DFT results

compound; symmetry; case; theory; result
rhombohedral Ca₂Mn₃F₁₀; R-3m; -; r2SCAN+U; theoretical electronic band gap 4.71 eV
cubic ordered ZnSe₀.₈₇₅S₀.₁₂₅; F-43m; electron transport; r2SCAN+SOC; "S at carrier concentration 1e+18 cm⁻³ and T = 600 K -332 μV K⁻¹; S at carrier concentration 1e+19 cm⁻³ and T = 600 K -153 μV K⁻¹; S at carrier concentration 1e+20 cm⁻³ and T = 600 K -47 μV K⁻¹"
Mo(100)/ZnO(10-10); -; -; r2SCAN+rVV10; "shortest nearest-neighbor distance across the interface 2.06 Å; interfacial dipole -0.605 eV"
inverse trirutile V₂WO₆; -; double counting: following, bands: pbesol, kelvin: 600; PBEsol+DMFT at 600 K; DMFT magnetic-ion character of the band-edge states (lesser of the two edge values, 0 if there is no gap or a broad band defines it) 65 %